Simulation summary

scandium aluminum carbide (ScAl₃C₃) [P6₃/mmc] / r²SCAN with spin–orbit coupling (remark: The undoped crystal's own electrons and holes change the coefficient by 10 μV/K or more up to 10¹⁹ per cm³ at 600 K and up to 10²⁰ at 900 K, and the second set's often at heavier doping and lower temperature too. Those values, of which some even have their sign reversed, hang on the gap, and on giving electrons and holes the same relaxation time. r2SCAN usually makes a gap too narrow. HSE06 gives these bands a gap of 0.74 eV) / Seebeck coefficient at zero doping and 300 K with 1/τ(E) ∝ DOS(E) 278 μV/K / Seebeck coefficient at zero doping and 600 K with 1/τ(E) ∝ DOS(E) 146 μV/K / Seebeck coefficient at zero doping and 900 K with 1/τ(E) ∝ DOS(E) 94 μV/K
mercury tungsten chloride (HgWCl₆) [C2/m] / r²SCAN+U+rVV10 / dNN(W–Cl) 2.30 Å / dNN(Hg–Cl) 2.62 Å
CaRu2B2 [C2/c] / r2SCAN meta-GGA / real part of the relative permittivity at 633 nm 5.4 / imaginary dielectric function ε2(633 nm) 15
B₅AlP₅As [P3m1] / PET-OMAD-S (machine-learned potential) / ΔHf -0.25 eV/atom
Y-Pt-Sn compound YPt₆Sn [P4/mmm] / r2SCAN meta-GGA / ħω_p 3.77 eV / Fermi-surface rms average of vF 4.20 ×10⁵ m/s / bulk resistivity × electron mean free path 16.9 ×10⁻¹⁶ Ω m² / ħω_p,min 3.71 eV / maximum plasma frequency 3.87 eV / best-axis ρλ 16.0 ×10⁻¹⁶ Ω m²
yttrium niobium rhodium antimonide (YNbRh₂Sb₂) [Pmn2₁] / r2SCAN meta-GGA (remark: signs depend on the cell's orientation) / ionic contribution to the electro-optic coefficient r23 -0.83 pm/V / ionic contribution to the electro-optic coefficient r42 -0.82 pm/V / ionic contribution to the electro-optic coefficient r33 -0.03 pm/V / ionic contribution to the electro-optic coefficient r13 1.02 pm/V / ionic contribution to the electro-optic coefficient r51 0.95 pm/V
In₄BAs₃Sb₂ [R3m] / r2SCAN meta-GGA / ΔHf -0.08 eV/atom
hafnium tungsten oxide (HfWO₅) [Pm], under biaxial strain of +2% in the (001) plane / r2SCAN meta-GGA (remark: doubtful) / harmonic mean of the directional hole effective masses 2.479 m₀